Computed values

With r2SCAN with spin–orbit coupling, we obtain for holes in ErBi2O4I (space group P4/mmm) a Seebeck coefficient (1e+18 cm⁻³ doping, 900 K) of 725 μV/K, a Seebeck coefficient (1e+19 cm⁻³ doping, 900 K) of 528 μV/K, a Seebeck coefficient (1e+20 cm⁻³ doping, 900 K) of 330 μV/K and a Seebeck coefficient (1e+21 cm⁻³ doping, 900 K) of 145 μV/K.
Calculations on holes in ZnPd2PtO6 (space group Cmmm) with HSE06 with spin–orbit coupling yield a Seebeck coefficient (1e+18 cm⁻³ doping, 900 K) of 66 μV/K, a Seebeck coefficient (1e+19 cm⁻³ doping, 900 K) of 83 μV/K, a Seebeck coefficient (1e+20 cm⁻³ doping, 900 K) of 187 μV/K and a Seebeck coefficient (1e+21 cm⁻³ doping, 900 K) of 114 μV/K.
Calculations on conduction electrons in monoclinic Sr₂CaIn₂As₄ (space group C2/m) with r2SCAN with spin–orbit coupling (remark: The undoped crystal's own electrons and holes change the coefficient by 10 μV/K or more up to 10¹⁸ per cm³ at 600 K and up to 10¹⁹ at 900 K, and the second set's often at heavier doping and lower temperature too. Those values hang on the gap, and on giving electrons and holes the same relaxation time. r2SCAN usually makes a gap too narrow. HSE06 gives these bands a gap of 0.73 eV) yield a Seebeck coefficient (1e+18 cm⁻³ doping, 900 K) of -146 μV/K, a Seebeck coefficient (1e+19 cm⁻³ doping, 900 K) of -296 μV/K, a Seebeck coefficient (1e+20 cm⁻³ doping, 900 K) of -210 μV/K and a Seebeck coefficient (1e+21 cm⁻³ doping, 900 K) of -68 μV/K.
Calculations on p-type conduction in B3 BeS with r2SCAN with spin–orbit coupling yield a Seebeck coefficient (1e+18 cm⁻³ doping, 900 K) of 737 μV/K, a Seebeck coefficient (1e+19 cm⁻³ doping, 900 K) of 539 μV/K, a Seebeck coefficient (1e+20 cm⁻³ doping, 900 K) of 343 μV/K and a Seebeck coefficient (1e+21 cm⁻³ doping, 900 K) of 161 μV/K.
Calculations on electrons in SrRh2Ga2 (space group Fddd) with r2SCAN with spin–orbit coupling (remark: The undoped crystal's own electrons and holes change the coefficient by 10 μV/K or more up to 10¹⁹ per cm³ at 300 K, up to 10²⁰ at 600 K and up to 10²¹ at 900 K, and the second set's often at heavier doping and lower temperature too. Those values hang on the gap, and on giving electrons and holes the same relaxation time. HSE06 gives these bands a gap of 0.05 eV) yield a Seebeck coefficient (1e+18 cm⁻³ doping, 900 K) of -31 μV/K, a Seebeck coefficient (1e+19 cm⁻³ doping, 900 K) of -35 μV/K, a Seebeck coefficient (1e+20 cm⁻³ doping, 900 K) of -75 μV/K and a Seebeck coefficient (1e+21 cm⁻³ doping, 900 K) of -142 μV/K.
Calculations on holes in Ti2TeSe6 (space group C2/m) with r2SCAN with spin–orbit coupling (remark: The undoped crystal's own electrons and holes change the coefficient by 10 μV/K or more up to 10¹⁹ per cm³ at 300 K, up to 10²⁰ at 600 K and up to 10²⁰ at 900 K, and the second set's often at heavier doping and lower temperature too. Those values hang on the gap, and on giving electrons and holes the same relaxation time. r2SCAN usually makes a gap too narrow. HSE06 gives these bands a gap of 0.38 eV) yield a Seebeck coefficient (1e+18 cm⁻³ doping, 900 K) of 16 μV/K, a Seebeck coefficient (1e+19 cm⁻³ doping, 900 K) of 22 μV/K, a Seebeck coefficient (1e+20 cm⁻³ doping, 900 K) of 72 μV/K and a Seebeck coefficient (1e+21 cm⁻³ doping, 900 K) of 92 μV/K.
With HSE06 with spin–orbit coupling, we obtain for p-type conduction in cubic Mg₆SnO₈ (space group Fm3̄m) a Seebeck coefficient (1e+18 cm⁻³ doping, 900 K) of 835 μV/K, a Seebeck coefficient (1e+19 cm⁻³ doping, 900 K) of 636 μV/K, a Seebeck coefficient (1e+20 cm⁻³ doping, 900 K) of 438 μV/K and a Seebeck coefficient (1e+21 cm⁻³ doping, 900 K) of 240 μV/K.
With r2SCAN with spin–orbit coupling, we obtain for p-type conduction in cubic YbMgNiH₄ (space group P2₁3) (remark: The undoped crystal's own electrons and holes change the coefficient by 10 μV/K or more up to 10²⁰ per cm³ at 300 K, up to 10²¹ at 600 K and up to 10²¹ at 900 K, and the second set's often at heavier doping and lower temperature too. Those values, of which some even have their sign reversed, hang on the gap, and on giving electrons and holes the same relaxation time. r2SCAN usually makes a gap too narrow. HSE06 gives these bands a gap of 1.86 eV; The holes are so heavy that they may hop rather than move in bands, which the calculation assumes) a Seebeck coefficient (1e+18 cm⁻³ doping, 900 K) of -235 μV/K, a Seebeck coefficient (1e+19 cm⁻³ doping, 900 K) of -236 μV/K, a Seebeck coefficient (1e+20 cm⁻³ doping, 900 K) of -240 μV/K and a Seebeck coefficient (1e+21 cm⁻³ doping, 900 K) of -279 μV/K.
Calculations on electrons in Cs2Se3 (space group Cmc21) with r2SCAN with spin–orbit coupling (remark: The undoped crystal's own electrons and holes change the coefficient by 10 μV/K or more up to 10¹⁸ per cm³ at 900 K, and the second set's often at heavier doping and lower temperature too. Those values hang on the gap, and on giving electrons and holes the same relaxation time. r2SCAN usually makes a gap too narrow. HSE06 gives these bands a gap of 1.63 eV) yield a Seebeck coefficient (1e+18 cm⁻³ doping, 900 K) of -568 μV/K, a Seebeck coefficient (1e+19 cm⁻³ doping, 900 K) of -408 μV/K, a Seebeck coefficient (1e+20 cm⁻³ doping, 900 K) of -218 μV/K and a Seebeck coefficient (1e+21 cm⁻³ doping, 900 K) of -62 μV/K.
Calculations on conduction electrons in monoclinic Sr₂PtHfO₆ (space group C2/m) with HSE06 with spin–orbit coupling yield a Seebeck coefficient (1e+18 cm⁻³ doping, 900 K) of -729 μV/K, a Seebeck coefficient (1e+19 cm⁻³ doping, 900 K) of -531 μV/K, a Seebeck coefficient (1e+20 cm⁻³ doping, 900 K) of -334 μV/K and a Seebeck coefficient (1e+21 cm⁻³ doping, 900 K) of -151 μV/K.
Calculations on holes in La3Au3Sb4 (space group I-43d) with r2SCAN with spin–orbit coupling (remark: The undoped crystal's own electrons and holes change the coefficient by 10 μV/K or more up to 10¹⁸ per cm³ at 600 K and up to 10¹⁹ at 900 K, and the second set's often at heavier doping and lower temperature too. Those values, of which some even have their sign reversed, hang on the gap, and on giving electrons and holes the same relaxation time. r2SCAN usually makes a gap too narrow. HSE06 gives these bands a gap of 0.77 eV) yield a Seebeck coefficient (1e+18 cm⁻³ doping, 900 K) of -234 μV/K, a Seebeck coefficient (1e+19 cm⁻³ doping, 900 K) of 152 μV/K, a Seebeck coefficient (1e+20 cm⁻³ doping, 900 K) of 331 μV/K and a Seebeck coefficient (1e+21 cm⁻³ doping, 900 K) of 148 μV/K.
Calculations on conduction electrons in rhombohedral Ba₂TeSe (space group R3̄m) with r2SCAN with spin–orbit coupling yield a Seebeck coefficient (1e+18 cm⁻³ doping, 900 K) of -638 μV/K, a Seebeck coefficient (1e+19 cm⁻³ doping, 900 K) of -440 μV/K, a Seebeck coefficient (1e+20 cm⁻³ doping, 900 K) of -247 μV/K and a Seebeck coefficient (1e+21 cm⁻³ doping, 900 K) of -90 μV/K.
With r2SCAN with spin–orbit coupling, we obtain for conduction electrons in orthorhombic Cu₂SiS₃ (space group Cmc2₁) a Seebeck coefficient (1e+18 cm⁻³ doping, 900 K) of -703 μV/K, a Seebeck coefficient (1e+19 cm⁻³ doping, 900 K) of -506 μV/K, a Seebeck coefficient (1e+20 cm⁻³ doping, 900 K) of -310 μV/K and a Seebeck coefficient (1e+21 cm⁻³ doping, 900 K) of -134 μV/K.
Calculations on electrons in CsBe2(BO3)F2 (space group R32) with r2SCAN with spin–orbit coupling yield a Seebeck coefficient (1e+18 cm⁻³ doping, 900 K) of -551 μV/K, a Seebeck coefficient (1e+19 cm⁻³ doping, 900 K) of -354 μV/K and a Seebeck coefficient (1e+20 cm⁻³ doping, 900 K) of -169 μV/K.
Calculations on p-type conduction in tetragonal Mg₂HgZnS₄ (space group I4̄2m) with r2SCAN with spin–orbit coupling yield a Seebeck coefficient (1e+18 cm⁻³ doping, 900 K) of 784 μV/K, a Seebeck coefficient (1e+19 cm⁻³ doping, 900 K) of 585 μV/K, a Seebeck coefficient (1e+20 cm⁻³ doping, 900 K) of 388 μV/K and a Seebeck coefficient (1e+21 cm⁻³ doping, 900 K) of 198 μV/K.
Calculations on p-type conduction in rhombohedral TlTbTe₂ (space group R3̄m) with r2SCAN with spin–orbit coupling (remark: The undoped crystal's own electrons and holes change the coefficient by 10 μV/K or more up to 10¹⁸ per cm³ at 900 K, and the second set's often at heavier doping and lower temperature too. Those values hang on the gap, and on giving electrons and holes the same relaxation time. r2SCAN usually makes a gap too narrow. In the DFT code and without spin-orbit coupling, HSE06 gives these bands a gap of 0.94 eV) yield a Seebeck coefficient (1e+18 cm⁻³ doping, 900 K) of 215 μV/K, a Seebeck coefficient (1e+19 cm⁻³ doping, 900 K) of 240 μV/K and a Seebeck coefficient (1e+20 cm⁻³ doping, 900 K) of 100 μV/K.
With r2SCAN with spin–orbit coupling, we obtain for electrons in As2TeSe2 (space group R3m) (remark: The undoped crystal's own electrons and holes change the coefficient by 10 μV/K or more up to 10¹⁸ per cm³ at 600 K and up to 10¹⁹ at 900 K, and the second set's often at heavier doping and lower temperature too. Those values hang on the gap, and on giving electrons and holes the same relaxation time. r2SCAN usually makes a gap too narrow. HSE06 gives these bands a gap of 0.69 eV) a Seebeck coefficient (1e+18 cm⁻³ doping, 900 K) of -115 μV/K, a Seebeck coefficient (1e+19 cm⁻³ doping, 900 K) of -300 μV/K, a Seebeck coefficient (1e+20 cm⁻³ doping, 900 K) of -241 μV/K and a Seebeck coefficient (1e+21 cm⁻³ doping, 900 K) of -122 μV/K.
Calculations on holes in YBi(BO3)2 (space group R-3) with HSE06 with spin–orbit coupling yield a Seebeck coefficient (1e+18 cm⁻³ doping, 900 K) of 827 μV/K, a Seebeck coefficient (1e+19 cm⁻³ doping, 900 K) of 629 μV/K, a Seebeck coefficient (1e+20 cm⁻³ doping, 900 K) of 430 μV/K and a Seebeck coefficient (1e+21 cm⁻³ doping, 900 K) of 231 μV/K.
Calculations on conduction electrons in rhombohedral Ag₂HfTeO₆ (space group R3) with r2SCAN with spin–orbit coupling yield a Seebeck coefficient (1e+18 cm⁻³ doping, 900 K) of -501 μV/K, a Seebeck coefficient (1e+19 cm⁻³ doping, 900 K) of -315 μV/K and a Seebeck coefficient (1e+20 cm⁻³ doping, 900 K) of -139 μV/K.
Calculations on electrons in Mg2Ti3O8 (space group P63mc) with r2SCAN with spin–orbit coupling yield a Seebeck coefficient (1e+18 cm⁻³ doping, 900 K) of -841 μV/K, a Seebeck coefficient (1e+19 cm⁻³ doping, 900 K) of -643 μV/K, a Seebeck coefficient (1e+20 cm⁻³ doping, 900 K) of -444 μV/K and a Seebeck coefficient (1e+21 cm⁻³ doping, 900 K) of -246 μV/K.
Calculations on conduction electrons in monoclinic SbO₂F (space group Cc) with HSE06 with spin–orbit coupling yield a Seebeck coefficient (1e+18 cm⁻³ doping, 900 K) of -539 μV/K, a Seebeck coefficient (1e+19 cm⁻³ doping, 900 K) of -343 μV/K and a Seebeck coefficient (1e+20 cm⁻³ doping, 900 K) of -161 μV/K.
Calculations on electrons in Tl4V2O7 (space group P-3m1) with r2SCAN with spin–orbit coupling yield a Seebeck coefficient (1e+18 cm⁻³ doping, 900 K) of -687 μV/K, a Seebeck coefficient (1e+19 cm⁻³ doping, 900 K) of -489 μV/K, a Seebeck coefficient (1e+20 cm⁻³ doping, 900 K) of -293 μV/K and a Seebeck coefficient (1e+21 cm⁻³ doping, 900 K) of -120 μV/K.
Calculations on holes in α-NaOH (space group Cmcm) with r2SCAN with spin–orbit coupling yield a Seebeck coefficient (1e+18 cm⁻³ doping, 900 K) of 883 μV/K, a Seebeck coefficient (1e+19 cm⁻³ doping, 900 K) of 685 μV/K, a Seebeck coefficient (1e+20 cm⁻³ doping, 900 K) of 487 μV/K and a Seebeck coefficient (1e+21 cm⁻³ doping, 900 K) of 291 μV/K.
Calculations on p-type conduction in triclinic CuZn₃InS₅ (space group P1) with r2SCAN with spin–orbit coupling (remark: The undoped crystal's own electrons and holes change the coefficient by 10 μV/K or more up to 10¹⁸ per cm³ at 900 K, and the second set's often at heavier doping and lower temperature too. Those values hang on the gap, and on giving electrons and holes the same relaxation time. r2SCAN usually makes a gap too narrow. HSE06 gives these bands a gap of 2.18 eV) yield a Seebeck coefficient (1e+18 cm⁻³ doping, 900 K) of 737 μV/K, a Seebeck coefficient (1e+19 cm⁻³ doping, 900 K) of 552 μV/K, a Seebeck coefficient (1e+20 cm⁻³ doping, 900 K) of 355 μV/K and a Seebeck coefficient (1e+21 cm⁻³ doping, 900 K) of 166 μV/K.